{"compound": "trigonal KLiSO4 (lithium potassium sulfate)", "space_group": "P31c", "method": "r2SCAN+rVV10", "net magnetic moment [μB/formula unit]": 0.00}